First-principles data

Q: What does DFT-r2SCAN give for Mg6Ag3Zn (P21/m)?
A: The cell volume (Z = 2) is 371.6 Å³.

Task: estimate the DFT-PBE result for B2 AlRu.
Answer: cell volume 27.08 Å³, number of atoms in the cell 2 and volume per atom 13.54 Å³

Task: estimate the DFT (LDA) result for SiSSe (No. 156).
Answer: cell volume 57.03 Å³ and number of formula units Z 1

Task: estimate the vdW-DF-cx result for rhombohedral LaAlO3 (R-3c).
Answer: cell volume (hexagonal axes) 325.8 Å³ and number of formula units Z 6

Q: What does r²SCAN+rVV10 give for Na₃As (No. 194)?
A: The cell volume is 195.1 Å³ and the number of atoms in the cell is 8.

Task: estimate the HSEsol result for lacunar spinel Nb₄GaS₈.
Answer: cell volume (Z = 4) 968.2 Å³ and volume per atom 18.62 Å³

Q: What does DFT (LDA) give for SnGe₂S₃ (No. 156)?
A: The cell volume (6 atoms) is 121.8 Å³.

Task: estimate the OFR2 result for TaSr₂NO₃ (No. 63).
Answer: cell volume (Z = 4) 410.8 Å³ and volume per atom 14.67 Å³